Calculations on Nb on Zr's site in NaCuZrS3 in Cmcm with HSE06 yield an E(+/0) - E_VBM of 0.63 eV, a donor ionization energy (+/0) of 0.77 eV, an acceptor ionization energy (0/−) of 1.14 eV and an E_CBM - E(0/−) of 0.27 eV.
With r²SCAN+rVV10 with HSE06 band edges, we obtain for Pb on S's site in galena (PbS) in Fm-3m (remark: further charges may be stable) an E(4+/0) - E_VBM of 0.32 eV, an E_CBM - E(4+/0) of 0.49 eV, an acceptor ionization energy (0/−) of 0.46 eV and an E_CBM - E(0/−) of 0.35 eV.
With HSE06, we obtain for the Va_Cd–H_i center in zinc-blende cadmium telluride an E(+/−) - E_VBM of 0.29 eV and an E_CBM - E(+/−) of 1.22 eV.
Calculations on Cr on Al's site in amorphous HfAl2O5 (mean over sites) with HSE06 (remark: this method failed its lab check; a learned potential made the glass) yield an acceptor ionization energy (0/−) of 3.89 eV and an E_CBM - E(0/−) of 1.84 eV.
With DD-RSH-CAM, we obtain for a H_i center in gamma-C2S in No. 62 an E(+/−) - E_VBM of 5.44 eV and an E_CBM - E(+/−) of 2.73 eV.
With r²SCAN with HSE06 band edges, we obtain for a Li_Ca center in Ca3SeS2 in No. 164 (crystallographic site 2d, x/a = 1/3, y/b = 2/3, z/c = 0.33) (remark: further charges may be stable) an acceptor ionization energy (0/−) of 0.62 eV and an E_CBM - E(0/−) of 2.48 eV.
Calculations on a Se_P center in AgIn3P2Se2 in No. 115 with DD-RSH-CAM yield an E(+/0) - E_VBM of 1.14 eV and a donor ionization energy (+/0) of 0.01 eV.
With r²SCAN+rVV10 with HSE06 band edges, we obtain for N on S's site in 2H-SnS2 in P-3m1 (remark: further charges may be stable) an acceptor ionization energy (0/−) of 1.35 eV and an E_CBM - E(0/−) of 0.96 eV.
Calculations on the C_O–Ti_Ga center in beta-gallium(III) oxide with r2SCAN (remark: C_O–Ti_Ga(+6) has rearranged away from the named sites; C_O–Ti_Ga(+6) may not be converged; the host may rearrange around C_O–Ti_Ga(+5); C_O–Ti_Ga(+5) may not be converged; the host may rearrange around C_O–Ti_Ga(+6)) yield an E(6+/5+) - E_VBM of -0.02 eV.
With HSE06, we obtain for a Ga_Sn center in CdI2-type tin(IV) selenide (remark: further charges may be stable) an E(+/−) - E_VBM of 0.50 eV and an E_CBM - E(+/−) of 0.81 eV.
With r²SCAN with HSE06 band edges, we obtain for O vacancy in AgPtO2 in P2/m (site 2m at 0.27 0 0.37) an acceptor ionization energy (0/−) of 1.02 eV, an E_CBM - E(0/−) of 0.64 eV, an E(−/2−) - E_VBM of 1.56 eV and an E_CBM - E(−/2−) of 0.10 eV.
With HSE06, we obtain for F on O's site in LuBi3O6 in R-3 (site 18f at 0.02 0.17 0.87) (remark: further charges may be stable) an E(+/−) - E_VBM of 2.86 eV and an E_CBM - E(+/−) of 0.59 eV.
Calculations on a H_i center in ordered Cd0.8Zn0.2S in No. 160 with HSE06 yield an E(+/−) - E_VBM of 1.95 eV and an E_CBM - E(+/−) of 0.24 eV.
Calculations on a Cl_O center in beta-lutetium pyrosilicate (on the 8j site with fractional coordinates 0.24, 0.15, 0.22) with DD-RSH-CAM yield an E(+/−) - E_VBM of 6.51 eV and an E_CBM - E(+/−) of 2.03 eV.
Calculations on a H_i center in InGa2As3 in No. 9 with HSE06 (remark: further charges may be stable) yield an E(+/−) - E_VBM of 0.92 eV and an E_CBM - E(+/−) of 0.08 eV.
Calculations on a F_Te center in ordered GeTe0.75Se0.25 in No. 160 with r²SCAN+rVV10 with HSE06 band edges yield an acceptor ionization energy (0/−) of 0.00 eV and an E_CBM - E(0/−) of 0.48 eV.
Calculations on a Si_Al center in ordered In0.5Al0.5N in No. 33 with DD-RSH-CAM yield an E(+/0) - E_VBM of 3.15 eV and a donor ionization energy (+/0) of 0.03 eV.
Calculations on a Va_Ge center in α-magnesium orthogermanate with r²SCAN with HSE06 band edges (remark: further charges may be stable) yield an E(2+/+) - E_VBM of 1.12 eV, an E_CBM - E(2+/+) of 4.35 eV, an E(+/0) - E_VBM of 2.27 eV, a donor ionization energy (+/0) of 3.20 eV, an E(0/2−) - E_VBM of 3.01 eV and an E_CBM - E(0/2−) of 2.46 eV.
With HSE06, we obtain for a vacancy of O next to a vacancy of Si in Si2N2O in Cmc21 (remark: the host may rearrange around v_O–v_Si(+2); a lower state of v_O–v_Si(+2) may be missing) an E(2+/0) - E_VBM of 1.96 eV and an E_CBM - E(2+/0) of 4.64 eV.
Calculations on a Va_O center in SrAl2Sb2O7 in No. 155 (site (-0.0, 0.61, 0.07), multiplicity 18, Wyckoff letter f) with DD-RSH-CAM (remark: further charges may be stable) yield an E(2+/+) - E_VBM of 2.60 eV, an E_CBM - E(2+/+) of 3.09 eV, an E(+/0) - E_VBM of 2.67 eV and a donor ionization energy (+/0) of 3.01 eV.
With r²SCAN+rVV10 with HSE06 band edges, we obtain for interstitial Hg in MgHg2S3 in Cmc21 (remark: further charges may be stable) an E(2+/0) - E_VBM of 1.69 eV and an E_CBM - E(2+/0) of 0.06 eV.
Calculations on an O_i center in Mg2Ti3O8 in No. 186 with r²SCAN with HSE06 band edges (remark: further charges may be stable) yield an E(3+/+) - E_VBM of 1.26 eV, an E_CBM - E(3+/+) of 3.13 eV, an E(+/0) - E_VBM of 1.65 eV and a donor ionization energy (+/0) of 2.74 eV.
With HSE06, we obtain for Mo on V's site in HfV2O7 in Pa-3 (remark: further charges may be stable) an E(+/0) - E_VBM of 3.46 eV and a donor ionization energy (+/0) of 0.68 eV.
With DD-RSH-CAM, we obtain for a Va_O center in Na8Si7O18 in No. 166 (Wyckoff position 18h (0.08, 0.92, 0.09)) (remark: The perfect crystal gains by a distortion that a defect or a carrier set off in another calculation, so it is probably unstable at 0 K, and these numbers are for the undistorted form) an E(−/2−) - E_VBM of 9.02 eV and an E_CBM - E(−/2−) of 0.22 eV.